DFT results

Q: What does PBEsol give for TaNiSi (Pnma)?
A: The conventional cell volume (12 atoms) is 157.8 Å³.

Q: What does r2SCAN+rVV10 give for Bi4InTe7 (P-3m1)?
A: The conventional cell volume (Z = 1) is 408.4 Å³.

Task: estimate the PBEsol result for Pb2FeNbO6 (Fm-3m) (remark: not the ground state).
Answer: conventional cell volume 504.1 Å³ and number of atoms in the cell 40

Task: estimate the PBEsol result for Zn2SnTe4 (I-42m).
Answer: conventional cell volume (Z = 2) 433.4 Å³ and volume per atom 30.96 Å³

Task: estimate the SevenNet-0 (machine-learned potential) result for cubic perovskite RbMgF3 (Pm-3m).
Answer: conventional cell volume (Z = 1) 70.42 Å³ and volume per atom 14.08 Å³

Task: estimate the rigid-ion Morse (force field) result for h-MgO.
Answer: conventional cell volume (4 atoms) 45.21 Å³

Q: What does r2SCAN+U+rVV10 give for CuMn2O5 (C2/c)?
A: The conventional cell volume is 306.2 Å³, the number of formula units Z is 4 and the volume per atom is 9.570 Å³.

Task: estimate the r2SCAN result for In2Ga3BAs6 (Pmm2).
Answer: conventional cell volume (Z = 1) 274.7 Å³ and volume per atom 22.89 Å³

Task: estimate the r2SCAN result for B2AsP (P-4m2).
Answer: conventional cell volume (4 atoms) 50.55 Å³

Task: estimate the PBE+U result for PdCo2P2O8 (P21/c).
Answer: conventional cell volume 312.0 Å³ and number of formula units Z 2

Task: estimate the r2SCAN result for L12 Cu3Al.
Answer: conventional cell volume (4 atoms) 48.28 Å³

Task: estimate the r2SCAN result for NiGeO3 (R-3).
Answer: conventional cell volume (hexagonal axes) 287.7 Å³, number of formula units Z 6 and volume per atom 9.590 Å³

Q: What does PBEsol give for TaZrCu (I4mm)?
A: The conventional cell volume is 101.5 Å³ and the number of formula units Z is 2.

Task: estimate the LDA result for RbNbO3 (R3m).
Answer: conventional cell volume (hexagonal axes, Z = 3) 193.3 Å³

Task: estimate the optPBE-vdW result for La2SSeH2 (P-3m1).
Answer: conventional cell volume 115.1 Å³, number of formula units Z 1 and volume per atom 19.19 Å³

Q: What does WC give for HfZr2NbS8 (C222)?
A: The conventional cell volume (24 atoms) is 512.0 Å³.